First-principles data

Calculations on Cu4 Rb1 S3 [P4/mmm, #123] with r2SCAN yield a D$_{calc}$ of 5.04 g/cm³, an energy relative to the most stable decomposition products of 10 meV/atom, a cohesive energy E$_{c}$ of 3.67 eV atom⁻¹ and a DOS at the Fermi level of 0.46 per eV per atom. When Cu4 Rb1 S3 (P4/mmm) is measured, the density is 4.975 g/cm³ (tetragonal, X-ray density).
Calculations on Ba1 Mn2 P2 [I4/mmm, #139] with r2SCAN yield a D$_{calc}$ of 4.82 g/cm³, an energy relative to the most stable decomposition products of -225 meV/atom and a cohesive energy E$_{c}$ of 4.10 eV atom⁻¹.
With r2SCAN, we obtain for Y3Mg50Zr [P3m1] (remark: the magnetic order is undecided) a maximum on-site magnetic moment of 0.62 μB, a μ_0M_s of 0.00 T, an absolute DOS spin polarization at E$_{F}$ of 0.00 % and an energy of the lowest non-ferromagnetic order relative to the ferromagnetic state of -4 meV per magnetic atom.
With r2SCAN, we obtain for MgIr4Zn2Ga [P4/mmm] a shortest Ir–Ga bond length of 2.59 Å, a shortest Ir–Zn bond length of 2.59 Å and a shortest Mg–Ir bond length of 2.65 Å.